First-principles data

MgAuAl2 (Cmcm) | r2SCAN | volume of the conventional unit cell 287.0 Å³ | number of atoms in the cell 16
TaWGaB2 (Pmmn) | r2SCAN | volume of the conventional unit cell 114.5 Å³ | number of formula units Z 2
CsCdCO3F (P-6m2) | SevenNet-0+D3(BJ) (machine-learned potential) | volume of the conventional unit cell 111.4 Å³ | number of atoms in the cell 7 | volume per atom 15.91 Å³
Cd2AsI (I-42d) | PET-MAD-S 1.6 (machine-learned potential) | volume of the conventional unit cell 545.7 Å³ | number of atoms in the cell 16
FeMn2PtNi4 (Pmmm) | PET-OMat-S (machine-learned potential) (remark: not the ground state) | volume of the conventional unit cell (Z = 1) 96.47 Å³ | volume per atom 12.06 Å³
NaCl-type yttrium monosulfide | r2SCAN | volume of the conventional unit cell 168.7 Å³ | number of formula units Z 4 | volume per atom 21.09 Å³
In2Ga2N3As (Pmm2) | LDA | volume of the conventional unit cell 125.0 Å³ | number of atoms in the cell 8
Sb2Se2Te (Cm) | LDA | volume of the conventional unit cell (10 atoms) 280.2 Å³ | volume per atom 28.02 Å³
Nb3Te4 (P6_3/m) | r2SCAN | volume of the conventional unit cell 370.6 Å³ | number of formula units Z 2
Al2InGaNSb3 (Amm2) | PET-MAD-S 1.6 (machine-learned potential) | volume of the conventional unit cell (16 atoms) 439.5 Å³
Cs4La7Th5Ge10Se14 (P3m1) | r2SCAN | volume of the conventional unit cell (Z = 1) 1233 Å³
silica (C2/c) | PBEsol | volume of the conventional unit cell (24 atoms) 357.9 Å³